At the HSE06 level, tetragonal ZnAgAu₂Sc₂Mg₂ [P4̄m2] shows a computed band gap of 0.00 eV.